First-principles data

[GFN1-xTB (tight binding)] spinel zinc gallate in Fd-3m: conventional cell volume = 654.4 Å³, number of atoms in the cell = 56
[DFT (PBE)] Ge2CO6 in C222: unit cell volume = 243.8 Å³, number of atoms in the cell = 18
[r2SCAN+rVV10] Ni2Sc2Te5 in P4/mmm: cell volume V = 212.0 Å³, number of atoms in the cell = 9
[PET-OMat-S (machine-learned potential)] RhCu in P63/mmc: cell volume = 52.75 Å³, number of formula units Z = 2
[PET-MAD-S 1.6 (machine-learned potential)] Sn6CO2 in P-31m (remark: doubtful: it relaxed to a cell whose proportions differ from the given one's by over 8%): unit cell volume (Z = 1) = 179.7 Å³
[r2SCAN meta-GGA] V4NbGa3 in I4/mmm: volume of the conventional unit cell (16 atoms) = 228.5 Å³
[HSE06 hybrid DFT] copper(I) sulfide in Cmcm: unit cell volume (12 atoms) = 206.0 Å³, volume per atom = 17.17 Å³
[SevenNet-l3i5 (machine-learned potential)] TiMo in Cmmm: unit cell volume = 64.39 Å³, number of atoms in the cell = 4, volume per atom = 16.10 Å³
[PET-OMat-S (machine-learned potential)] Sr2AgAuP2 in P-6m2: volume of the conventional unit cell = 142.0 Å³, number of formula units Z = 1, volume per atom = 23.66 Å³
[r2SCAN meta-GGA] TiTa3N6 in C2/m: unit cell volume = 1946 Å³, number of formula units Z = 16
[SevenNet-l3i5 (machine-learned potential)] In3Ga2Sb5 in C2: unit-cell volume = 674.1 Å³, number of atoms in the cell = 20
[r2SCAN meta-GGA] ZnAl2SnP4 in I-42m: cell volume = 344.3 Å³, number of atoms in the cell = 16
[r2SCAN meta-GGA] Ni4Al3Si in R3: conventional cell volume (hexagonal axes) = 280.8 Å³, number of formula units Z = 3
[DFT (PBEsol)] FeAlGa in Fdd2: cell volume V = 301.0 Å³, number of atoms in the cell = 24, volume per atom = 12.54 Å³
[r2SCAN meta-GGA] YZnAsO in R-3m: unit cell volume (hexagonal axes, Z = 6) = 417.6 Å³, volume per atom = 17.40 Å³
[r2SCAN+rVV10] BiSb2Se4 in R-3m: unit-cell volume (hexagonal axes) = 587.4 Å³, number of atoms in the cell = 21, volume per atom = 27.97 Å³